tetragonal Ca5Au2Zn [I4/mcm] / r2SCAN / E_above_hull 6 meV/atom / atomisation energy per atom 2.89 eV/atom / electronic density of states at the Fermi level N(EF) 0.66 per eV per atom / bare Sommerfeld coefficient 12.48 mJ/(mol K²) / ρ 4.80 g/cm3 / formation energy E_f calculated with spin–orbit coupling (SOC) -0.554 eV/atom